compound, space group, case, method, result
BaCaZnS3, Cmcm, -, DD-r2SCANH+SOC, theoretical band gap 3.8 eV
Cu1 Gd3 S7 Si1, P63, -, r2SCAN and HSE06, highest polar longitudinal optical phonon frequency 572 1/cm
O2 Os1, P42/mnm, -, r2SCAN meta-GGA, "smallest principal plasma frequency ħω_p 3.07 eV; second-largest principal plasma energy ħω_p as a fraction of the largest 1; total solar absorptance of a smooth, flat surface 43 %; light transmittance τv of a layer of thickness 20 nm under daylight illumination 50 %"
Al1 Hf1 Mn3 Nb1, P63mc, "double counting: fixed, bands: r2scan, kelvin: 600", r2SCAN+DMFT at 600 K with a fixed double counting, magnetic-ion share of the DMFT DOS at the gap edge where that share is smaller (0 if gapless or if a wide band sets the gap) 0.00 %